Simulation summary

formula; space group; theory; result
HfIr5Al4; #123; r2SCAN; "unit cell volume 141.6 Å³; number of formula units Z 1; volume per atom 14.16 Å³"
DyBi2; Cmce; r2SCAN; unit cell volume (24 atoms) 726.0 Å³